Computed values

| Crystal | Symmetry | Theory | M<sub>tot</sub> (noncollinear) [μB per formula unit] |
|---|---|---|---|
| MnPdF4 | R-3 | r2SCAN+U+rVV10, by a search for non-collinear orders | 2.33 |
| orthorhombic MgW<sub>2</sub>O<sub>6</sub> | Pmn2<sub>1</sub>, #31 | r2SCAN+U, by a search for non-collinear orders | 0.00 |